Computed values

TaSi5C6 (No. 156)
functional: PET-OMat-S (machine-learned potential)
unit-cell volume (12 atoms): 133.3 Å³

Fe3Co2Be (No. 123)
functional: r2SCAN
unit-cell volume: 65.40 Å³
number of formula units Z: 1

Na2TaNO6 (No. 155)
functional: PBEsol
unit-cell volume (hexagonal axes, 30 atoms): 432.5 Å³

Si4Ge2CSn (P3m1)
functional: PET-MAD-S 1.6 (machine-learned potential)
unit-cell volume (8 atoms): 157.8 Å³